Calculated properties

Formula & Symmetry & Theory & ε$_{2}$ at 3 eV excluding the intraband (Drude) term & ε$_{2}$ at 5 eV excluding the intraband (Drude) term \\
\hline
PtPdFeV & I$\bar{4}$m2 & r²SCAN & 23 & 7.0 \\